GGA-PBEsol run on cubic Zn₂RhDy in Fm-3m, #225 finished: cell volume = 262.4 Å³, number of formula units Z = 4